According to r2SCAN, Sn2Mn2Ni3Na2O10 (P-1) has a total spin moment of 0.00 μB/formula unit.